compound  space group  functional  Re(ε) at 633 nm  imaginary part of the dielectric function at 633 nm
As5Se8  F-43m, no. 216  r²SCAN+rVV10  12  12
LaRuSiN  P4/nmm, no. 129  r²SCAN  7.7  8.4
Hf2IrIn  P4/mmm, no. 123  r²SCAN  6.0  19
ZrTaMn4  R3m  r²SCAN  3.8  26
Sr5Pt2Ag  I4/mcm  r²SCAN  -5.3  11
Mg6AlSn  Amm2, no. 38  r²SCAN  -34  20
La2YBi3  I4/mmm, no. 139  r²SCAN+rVV10  11  11
LaPd3Ga9  C2/m, no. 12  r²SCAN  -12  29
HoMn12  I-4m2, no. 119  r²SCAN  2.2  17
Sr2Pt4InBi3  P-4m2  r²SCAN+rVV10  -4.8  16
MgZrPtCu  F-43m, no. 216  r²SCAN  3.5  13
Y4N3  R-3m, no. 166  r²SCAN+rVV10  -0.98  3.8
BaCaLa2In4  R-3m, no. 166  r²SCAN  -10  24
PdPt4Te8  R-3m, no. 166  r²SCAN+rVV10  -3.6  20
Ti4C2S  Cmcm, no. 63  r²SCAN  -0.23  18
Ca2NbPt3Ge4  P-4m2, no. 115  r²SCAN  1.6  20
Y2Ag2Al3  Cmcm  r²SCAN  -0.92  17
Cr2RuN  R3m, no. 160  r²SCAN  1.5  39
Mn2Ni  I4_1/amd, no. 141  r²SCAN  5.9  33
Sr2Au6ZnSn  C2/m, no. 12  r²SCAN  -11  15
TiMoRe  Cmcm, no. 63  r²SCAN  5.6  32
YZr  Cmcm, no. 63  r²SCAN  -1.7  29
BaMg3In9  C2/m, no. 12  r²SCAN  -24  26
CaMg8Pd4  I4/mmm, no. 139  r²SCAN  -13  11